First-principles data

At the r2SCAN level, Y2Au3Zn4Al (P-4m2) shows a single-crystal elastic constant C11 of 105 GPa, a single-crystal elastic constant C12 of 93.6 GPa, a single-crystal elastic constant C13 of 96.4 GPa, a single-crystal elastic constant C33 of 145 GPa, a single-crystal elastic constant C44 of 38.6 GPa and a single-crystal elastic constant C66 of 41.4 GPa.

According to r2SCAN, Sc on Ga's site next to interstitial Ga in wurtzite GaN (P63mc) (remark: Sc_Ga–Ga_i(+1) has rearranged away from the named sites) has a metastable (+/2+) defect level above the top of the valence band of 1.76 eV.

According to r2SCAN with HSE06 band edges, Cs vacancy in Cs3Y(PO4)2 (P21) (site 2a at 0.01 0 0.3, in the growth that favours it most) (remark: further charges may be stable) has a ΔE<sub>f</sub>(q = 0) with the Fermi energy at the VBM of 1.45 eV and a ΔE<sub>f</sub>(q = -1) with the Fermi energy at the VBM of 2.98 eV.

At the HSE06 level, NaO<sub>4</sub>SrV (P2<sub>1</sub>/c, monoclinic) shows a computed minimum direct energy gap of 5.44 eV and a computed band-gap energy (incl. SOC) of 5.44 eV.

According to r2SCAN, CuIrLa<sub>2</sub>Pd (P4/nmm, tetragonal) has a Pd–Cu nearest-neighbor distance of 2.62 Å and a La–Ir nearest-neighbor distance of 2.75 Å.

At the r2SCAN level, a nearest-neighbor Al<sub>Si</sub>–H<sub>i</sub> pair in alpha-quartz silicon(IV) oxide (remark: Al_Si–H_i(-2) is lower with its parts further apart) shows a (2-/0) defect level above the top of the valence band of 5.62 eV.

According to r2SCAN, F<sub>6</sub>PaSr (Fm-3m, cubic) has a gap to the next-higher conduction band in the same spin channel of 0.00 eV, an energy distance to the bottom of the conduction band of opposite spin of 0.03 eV, an effective hole mass for density of states calculations of 31 m_0 and a N<sub>v</sub> at 300 K of 4.3e+21 cm⁻³.

At the derived from diffusion Monte Carlo on cohesion (with LDA's fixed nodes) and from the RPA on formation and cohesion (on r2SCAN's orbitals) level, BaNaPS<sub>4</sub> (P2<sub>1</sub>/m, monoclinic) shows a RPA underbinding in the cohesive energy of 0.11 eV atom⁻¹.

According to HSE06, ZrH2Po (R3m) has a computed bandgap of 0.4 eV.

According to r2SCAN, F on O's site next to Mg on Zr's site in monoclinic ZrO2 (P21/c) has a ΔE relative to the closest pair (lowest found, q = -1, d = 4.91 Å) of 0.55 eV and a ΔE relative to the closest pair (lowest found, q = -1, d = 5.02 Å) of 0.58 eV.

According to PET-OMat-S (machine-learned potential), As<sub>2</sub>Co<sub>4</sub>GeSiY<sub>2</sub> (Amm2, orthorhombic) has a compression modulus of 125 GPa.

According to EAM (force field), MgTa2Ti (P4/mmm) has a lowest Γ-point phonon frequency excluding acoustic modes (imaginary reported as negative) of 55.47 1/cm.

According to r2SCAN, Au<sub>2</sub>Pd<sub>2</sub>Ti (P2<sub>1</sub>/m, monoclinic) has an interband ε<sub>2</sub> averaged over 800–2500 nm of 36.

At the r2SCAN level, Mg2RuH6 (Fm-3m) shows a principal EFG component V<sub>zz</sub> at the Mg site of 0.00 ×10²¹ V/m², a principal EFG component V<sub>zz</sub> at the Ru site of 0.00 ×10²¹ V/m², a principal EFG component V<sub>zz</sub> at the H site of 1.01 ×10²¹ V/m², a H-site field-gradient asymmetry parameter of 0.00, an unsigned quadrupole coupling constant (QCC) of H of 0.070 MHz and a highest nuclear quadrupole resonance frequency of hydrogen of 0.052 MHz.

At the r2SCAN with HSE06 band edges level, the point defect O<sub>i</sub> in olivine-type dicalcium germanate shows a N<sub>unpaired</sub> (q = +2) of 0.00, a N<sub>unpaired</sub> (q = +1) of 1, a N<sub>unpaired</sub> (q = 0) of 0.00, a N<sub>unpaired</sub> (q = -1) of 1 and a N<sub>unpaired</sub> (q = -2) of 0.00.

At the BLYP level, α-manganese(II) molybdate (remark: in its own antiferromagnetic order) shows a net magnetic moment μ of 0.0 μB per atom.